At the HSE06 with spin–orbit coupling level, holes in the valence band of ZrP$_2$O$_6$F$_2$ (#164) shows a Seebeck coefficient α for a doping density of 1e+18/cm³ at 900 K of 748 uV/K, a Seebeck coefficient α for a doping density of 1e+19/cm³ at 900 K of 550 uV/K, a Seebeck coefficient α for a doping density of 1e+20/cm³ at 900 K of 351 uV/K and a Seebeck coefficient α for a doping density of 1e+21/cm³ at 900 K of 156 uV/K. According to r²SCAN, CsGaBP$_2$O$_8$(OH) (#14) has a ΔE$_f$ of -2.3 eV atom⁻¹. At the r2SCAN+rVV10 level, BiSc$_2$AlTe$_5$ (#156) shows a ΔE$_f$ of -0.9 eV atom⁻¹. According to HSE, zinc telluride(100) (#216) (half a layer of Zn termination above Te, from the bulk band edges) has a surface ionisation energy of 5.4 eV. Experiment gives ZnTe (F-43m) a surface ionisation energy of 5.79 eV. According to HISS, VNbC$_2$ (#187) has an average volume per atom of 12 Å^3/atom. According to r²SCAN, CoCuPt$_8$ (#65) has a lowest Γ-point phonon frequency excluding acoustic modes (imaginary reported as negative) of 59.18 cm⁻¹. According to r2SCAN+rVV10, amorphous As34Te66 (remark: a learned potential made the glass) has a harmonic specific heat at 500 K of 0.225 J/(g K) and a harmonic specific heat at 600 K of 0.226 J/(g K). According to GGA-PBEsol, ZrTiTa$_2$Co$_2$ (#67) (periodic 2/2 multilayer) has an average volume per atom of 15 Å^3/atom. According to r2SCAN+rVV10, GdTeAt (#59) has an effective electron mass in the b direction of 1.1 m_e, an electron effective mass m$_e$* along the a direction of 1.5 m_e and an electron effective mass along the c axis of 2.7 m_e. According to DD-r2SCANH, GeBi2Te4 (R-3m) has a calculated lowest direct band-gap energy E$_{dir}$ of 1.005 eV. As measured, it has a band gap of 0.23 eV. According to r²SCAN, NaBaB$_5$O$_9$ (#14) has a mean Na Bader volume of 9.2 Å³, a mean Ba Bader volume of 24.6 Å³, a mean B Bader volume of 1.4 Å³ and a mean O Bader volume of 15.8 Å³. According to r2SCANh, Tb2MgTiO6 (P21/c) (remark: 4f levels left out) has a calculated E$_g$^dir of 4.86 eV and a calculated band gap with SOC of 4.71 eV. At the r²SCAN level, Sr$_2$RhAg$_2$ (#12) shows a rhodium electric field gradient (V$_{zz}$) of 3.90 ×10²¹ V/m² and a (V$_{xx}$ − V$_{yy}$)/V$_{zz}$ at the Rh site of 0.83. At the r²SCAN level, recoil-free γ-ray resonance absorption by iridium-193 in Mg$_8$IrPt$_2$ (#12) shows an Ir Mössbauer isomer shift with respect to iridium metal of 1.00 mm/s. At the HSE level, Ba$_2$MgPuO$_6$ (#225) shows a calculated VBM–CBM gap of 2.7 eV. According to r2SCAN+rVV10 with HSE06 band edges, the Li$_{Sr}$ defect in Sr$_2$ZnBiP (#11) (2e site (0.19, 0.25, 0.39)) has a charge-state transition level (0/−) referenced to the VBM of 0.01 eV and a charge-state transition level (0/−) under the CBM of 0.83 eV. At the r²SCAN level, Cu$_3$WSe$_4$ (#215) shows a real part of the dielectric constant at a wavelength of 633 nm of 13 and an imaginary part of the dielectric function at 633 nm of 2.7. According to r2SCAN+rVV10, TlHg$_3$Sb$_2$Br$_3$ (#57) has a thallium electric field gradient (V$_{zz}$) of -4.47 ×10²¹ V/m², a (V$_{xx}$ − V$_{yy}$)/V$_{zz}$ at the Tl site of 0.25, an antimony electric field gradient (V$_{zz}$) of 15.0 ×10²¹ V/m², a (V$_{xx}$ − V$_{yy}$)/V$_{zz}$ at the Sb site of 0.27, a magnitude of the Sb quadrupole coupling constant of 197 MHz and a highest Sb NQR frequency of 58.2 MHz. At the r²SCAN level, Ag6HfF12 (R-3) shows a bulk resistivity times mean free path along the axis where the product is largest of 189 ×10⁻¹⁶ Ω m² and a degree of transport spin polarisation of -100 %. At the r2SCAN with HSE06 band edges level, the Cr$_{Sn}$ defect in BeZnSn$_2$As$_4$ (#82) (Wyckoff position 2d (0, 0.5, 0.75)) shows a charge-state transition level (0/−) referenced to the VBM of 0.45 eV, a charge-state transition level (0/−) under the CBM of 0.70 eV, a charge-state transition level (−/2−) referenced to the VBM of 1.09 eV and a charge-state transition level (−/2−) under the CBM of 0.06 eV. At the r²SCAN level, Mg$_8$Pt$_2$Cu (#71) shows an imaginary dielectric function ε$_2$ (interband only) at 0.5 eV of 114, an imaginary dielectric function ε$_2$ (interband only) at 0.75 eV of 74, an imaginary dielectric function ε$_2$ (interband only) at 1 eV of 38, an imaginary dielectric function ε$_2$ (interband only) at 1.25 eV of 23, an imaginary dielectric function ε$_2$ (interband only) at 1.5 eV of 15 and an imaginary dielectric function ε$_2$ (interband only) at 2 eV of 11. At the HSE level, Zn$_2$Cd$_4$SeTe$_5$ (#156) shows a lowest Γ-point phonon frequency excluding acoustic modes (imaginary reported as negative) of 21.51 cm⁻¹. At the r²SCAN level, Pd$_{12}$Ag$_6$Se (#148) shows an electronic DOS at the Fermi energy of 0.78 per eV per atom. According to r²SCAN, CuZn4 (Cm) has an average volume per atom of 14 Å^3/atom. At the r²SCAN level, La$_2$(HPO$_3$)$_3$·2H$_2$O (#2) shows a mean La Bader volume of 17.9 Å³, a mean H Bader volume of 5.8 Å³, a mean P Bader volume of 3.7 Å³ and a mean O Bader volume of 16.2 Å³. According to r²SCAN, SrGeOS (#57) (remark: without LO-TO splitting) has an ω$_{max}$(Γ) of 627 cm⁻¹. According to r²SCAN, Zr3Ru4P4 (Immm) has a real part of the dielectric constant at a wavelength of 633 nm of 5.0 and an imaginary part of the dielectric function at 633 nm of 21. According to r2SCAN+rVV10, Ba$_3$ScUS$_6$ (#167) has a mean atoms-in-molecules (AIM) charge on Ba of 1.48 e, a mean atoms-in-molecules (AIM) charge on Sc of 1.81 e, a mean atoms-in-molecules (AIM) charge on U of 1.89 e and a mean atoms-in-molecules (AIM) charge on S of -1.36 e. At the BEEF-vdW level, HfNbSn(001) (#139) (15.2 Å thick film) shows a DOS near E$_F$ (about ±0.2 eV) of 0.520 states/eV per atom. According to HSE06 with spin–orbit coupling, holes in the valence band of CrW$_3$O$_{12}$ (#1) has a Seebeck coefficient α for a doping density of 1e+18/cm³ at 300 K of 695 uV/K, a Seebeck coefficient α for a doping density of 1e+19/cm³ at 300 K of 498 uV/K, a Seebeck coefficient α for a doping density of 1e+20/cm³ at 300 K of 306 uV/K and a Seebeck coefficient α for a doping density of 1e+21/cm³ at 300 K of 152 uV/K. At the r²SCAN level, Y$_2$Pt$_2$In$_3$ (#12) shows an unscreened Drude plasma energy of 4.08 eV, a minimum principal-axis bare plasma energy ħω_p,min of 3.76 eV, a lowest plasmon energy of 12.49 eV, a −ε′/ε″ (633 nm) of 0.29, an α$_s$ (opaque sample) of 40 % and a VLT (10 nm film) of 29 %. According to r²SCAN, HfNbSi$_2$As$_2$ (#99) has a Hf 5d partial density of states at the Fermi level per eV per Hf atom of 0.38, a Nb 4d partial density of states at the Fermi level per eV per Nb atom of 0.45, a Si 3p partial density of states at the Fermi level per eV per Si atom of 0.12, an As 4s partial density of states at the Fermi level per eV per As atom of 0.016 and an As 4p partial density of states at the Fermi level per eV per As atom of 0.15.